Within HSE06 + SOC, antiperovskite Ca3BiN [Pm-3m] is found to have a σ/τ (undoped, 300 K) of 7.1e-06 ×10¹⁸ per Ω m s, a σ/τ (undoped, 600 K) of 0.0088 ×10¹⁸ per Ω m s and a σ/τ (undoped, 900 K) of 0.12 ×10¹⁸ per Ω m s. orthorhombic Eu2BiInO7 [Imma] was studied in HSE06 hybrid DFT, where its computed E_gap equals 2.20 eV. Within r2SCAN meta-GGA, MgSnP2O7 [P21/c] is found to have a 46 component of the elastic stiffness tensor in Voigt notation of -5.5 GPa. a Ga0.9Al0.1O1.09N0.27/GaN gate stack was studied in dielectric-dependent PBE0 (remark: a learned potential made the glass), where its computed insulator bandgap E_g equals 4.055 eV. Within r2SCAN meta-GGA, pyrite-type CdS2 [Pa-3] is found to have an average volume per atom of 21.3 Å³/atom. triclinic C6H18FeHgN4Sb2Se5 [P-1] was studied in r²SCAN+rVV10, where its 44 component of the elastic stiffness tensor in Voigt notation equals 7.5 GPa, its 55 component of the elastic stiffness tensor in Voigt notation equals 8.0 GPa, its 66 component of the elastic stiffness tensor in Voigt notation equals 8.0 GPa, its 14 component of the elastic stiffness tensor in Voigt notation equals 0.1 GPa, its 15 component of the elastic stiffness tensor in Voigt notation equals -2.0 GPa and its 16 component of the elastic stiffness tensor in Voigt notation equals -1.4 GPa. Within r²SCAN with HSE06 band edges, Li(Mg) in orthorhombic MgSeO4 [Cmcm] (remark: further charges may be stable) is found to have an acceptor level (0/-) above E_v of 1.65 eV and an acceptor level (0/-) below E_c of 3.69 eV. orthorhombic NbSbO4 [Pnna] was studied in r2SCAN meta-GGA, where its mean Bader basin volume V_Bader of Nb equals 9.1 Å³, its mean Bader basin volume V_Bader of Sb equals 19.0 Å³ and its mean Bader basin volume V_Bader of O equals 13.7 Å³. AlGaAs2(001) contacted by IrGa was studied in r²SCAN with HSE06 band edges (remark: this method failed its lab check), where its Φ_Bn equals 0.84 eV and its Φ_Bp equals 0.90 eV. Within r²SCAN+rVV10, trigonal HgTe [P3221] is found to have a u_rms,∥c(Hg, 298 K) of 0.168 Å, a square root of the mean-square displacement (MSD) of Hg along an axis normal to c at 298 K of 0.193 Å, a u_rms,∥c(Te, 298 K) of 0.125 Å and a square root of the mean-square displacement (MSD) of Te along an axis normal to c at 298 K of 0.126 Å. Within HSE06 hybrid DFT, tetragonal Pd2TiSn [I4/mmm] is found to have a computed E_gap of 0.00 eV. monoclinic Sr3ZnCoO6 [C2/c] was studied in r²SCAN+U, where its high-frequency edge of the phonon DOS equals 610 cm-1, its highest zone-centre LO frequency equals 610 cm-1, its average phonon frequency equals 299 cm-1, its Debye temperature θ_D from the average phonon frequency equals 574 K, its widest phononic band gap equals 0 cm-1 and its E_ZPE equals 55.6 meV/atom. Within HSE06 hybrid DFT, trigonal TiRu2MoN4 [P3m1] is found to have an average volume per atom of 9.9 Å³/atom. Sr2MnGaTe5 [Cmc21] was studied in r²SCAN+rVV10, where its 11 component of the elastic stiffness tensor in Voigt notation equals 67.2 GPa, its 12 component of the elastic stiffness tensor in Voigt notation equals 18.7 GPa, its 13 component of the elastic stiffness tensor in Voigt notation equals 17.5 GPa, its 22 component of the elastic stiffness tensor in Voigt notation equals 38.8 GPa, its 23 component of the elastic stiffness tensor in Voigt notation equals 19.1 GPa and its 33 component of the elastic stiffness tensor in Voigt notation equals 40.7 GPa. Within HSE12s, L21 ScNi2Ga(110) (slab thickness = 4.2 Å) is found to have a N(E) within ~0.2 eV of E_F of 0.469 states/eV per atom. Within r²SCAN+rVV10, C22H18CuEr2N2O18 [P-1] (remark: 4f levels left out) is found to have a band gap pressure coefficient of -7.6 meV/GPa, a computed band gap volume deformation potential of 0.14 eV, a computed V(∂E_g^dir/∂V) of 1.32 eV and a bulk modulus (K) of 18.5 GPa. Within r²SCAN+rVV10, monoclinic CoCrSe4 [P2/m] is found to have a closest Co–Se contact distance of 2.37 Å and a closest Cr–Se contact distance of 2.47 Å. rhombohedral Zn5S2SeTe2 [R3m] was studied in PET-OMAD-S+D3(BJ) (machine-learned potential), where its elastic constant C44 equals 22.81 GPa, its Poisson's ratio ν_H in the Hill approximation equals 0.319, its v_L (polycrystal) equals 4.314 km/s, its v_t (polycrystal) equals 2.226 km/s and its Debye characteristic temperature from elastic data equals 262.9 K. Within DFT (PBEsol), Ti2TaRe [Fm-3m] is found to have a modulus of rigidity of 47 GPa and an elastic modulus of 130 GPa. Within r2SCAN meta-GGA, orthorhombic CsPtWO6 [Imma] is found to have a PDOS(E_F) of platinum 5d orbitals per eV per atom of Pt of 0.80, a PDOS(E_F) of tungsten 5d orbitals per eV per atom of W of 0.043 and a PDOS(E_F) of oxygen 2p orbitals per eV per atom of O of 0.31. Within r2SCAN meta-GGA, CaMo6S8 [R-3] is found to have a g(E_F) of 0.68 per eV per atom. Within r²SCAN+rVV10, Ba2AuP3 [P21/c] is found to have a VB1–VB2 splitting of 0.12 eV. Within r²SCAN with HSE06 band edges, Al(C) in cubic diamond (C) (in the growth environment that most promotes this defect) is found to have a formation energy with the Fermi level at midgap of 6.79 eV. hexagonal InAl11O17 [P63/mmc] was studied in r2SCAN meta-GGA, where its net magnetization equals 0.00 Bohr magnetons per atom.